DFT results

At the DFT-r2SCAN level, CsOsF6 (R-3m) shows a volume of the unit cell (hexagonal axes, 24 atoms) of 441.3 Å³. At the DFT-HSE06 level, In2S (Cmcm) shows a volume of the unit cell (12 atoms) of 300.0 Å³ and a volume per atom of 25.00 Å³. At the DFT (LDA) level, Ba2Sc2Pb2O (I4/mmm) shows a volume of the conventional unit cell (Z = 2) of 366.7 Å³. According to DFT-r2SCAN, CaPd2Al (#59) has a unit cell volume of 160.9 Å³ and a number of formula units Z of 2. According to DFT-r2SCAN, Ti4GaC2 (#63) has a unit cell volume of 363.7 Å³ and a number of formula units Z of 4. According to DFT-r2SCAN, CsNi3HgSe2 (#166) has a unit-cell volume (hexagonal axes) of 535.1 Å³, a number of formula units Z of 3 and a volume per atom of 25.48 Å³. According to LAK, α-lithia has a conventional cell volume (12 atoms) of 93.61 Å³. At the DFT-PBEsol level, Nb3V2CN4 (#38) shows a cell volume of 197.7 Å³, a number of formula units Z of 2 and a volume per atom of 9.885 Å³. According to DFT-r2SCAN, V2Mn3 (I4/mmm) (remark: doubtful: a missing or small moment may come from starting with too little spin, or none) has a cell volume V of 114.3 Å³, a number of formula units Z of 2 and a volume per atom of 11.43 Å³. At the MS1 level, InAlPBi (#26) shows a unit cell volume of 227.1 Å³, a number of formula units Z of 2 and a volume per atom of 28.39 Å³. At the r2SCAN+rVV10 level, Na4MgWO6 (#15) shows a unit-cell volume of 532.8 Å³ and a number of formula units Z of 4. At the rVV10 level, MnS2 (manganese disulfide) (#166) shows a unit cell volume (hexagonal axes) of 179.0 Å³, a number of atoms in the cell of 9 and a volume per atom of 19.89 Å³.